DFT results

Within DFT-HSE06, Rb2PdF3Cl in Amm2, orthorhombic is found to have a maximum first-shell Rb–neighbour separation r_max of 2.990 Å.